{"formula": "Na4Cl3F", "sg": "Pm-3m, no. 221", "xc": "DFT-PBEsol", "unit cell volume [Å³]": 160.9, "number of atoms in the cell": 8}